DFT results

r²SCAN predicts that Ga$_{2}$Al$_{3}$SeI$_{9}$ (P3) has a volume of the conventional unit cell (Z = 1) of 781.5 Å³.
revPBE gives delta-NbN a cell volume (8 atoms) of 86.62 Å³ and a volume per atom of 10.83 Å³.